Computed values

hybrid DFT (HSE06) run on AgSbS2 (P2/c) finished: cell volume V = 358.9 Å³, number of formula units Z = 4
hybrid DFT (HSE06) run on Cu₂SSiTe₃Zn (No. 8) finished: cell volume V = 392.3 Å³, number of atoms in the cell = 16
MACE-MPA-0 (machine-learned potential) run on Ag₂K₂Se₄Ti (No. 21) finished: cell volume V = 526.5 Å³, number of formula units Z = 2, volume per atom = 29.25 Å³
r2SCAN+rVV10 run on Ag₃Au₅S₂Se₂ (No. 10) finished: cell volume (Z = 1) = 268.0 Å³